Computed values

r2SCAN+rVV10 run on SrYNiTe3 (C2/m) finished: highest spin moment in any atom-centred sphere = 0.81 μB
r2SCAN+U run on K2O7PuTa2 (I4/mmm) finished: highest spin moment in any atom-centred sphere = 5.04 μB